With r2SCAN meta-GGA, we obtain for YMgAuZn [F-43m] a states at the Fermi level per eV per atom of its element (Y 4d) of 1.11, a states at the Fermi level per eV per atom of its element (Au 5d) of 0.084 and a states at the Fermi level per eV per atom of its element (Zn 3d) of 0.011.